DFT results

r2SCAN meta-GGA gives Sr3Pd3Cu [C2/m] a field gradient Vzz (Cu) of 1.65 ×10²¹ V/m², a field gradient's asymmetry (Cu) of 0.29, a quadrupole coupling size (Cu) of 8.78 MHz and a highest NQR line (Cu) of 4.45 MHz.
r2SCAN meta-GGA predicts that Sr2Ag6ZnIn [C2/m] has a mean Bader basin volume (Sr) of 21.9 Å³, a mean Bader basin volume (Ag) of 25.9 Å³, a mean Bader basin volume (Zn) of 19.1 Å³ and a mean Bader basin volume (In) of 28.0 Å³.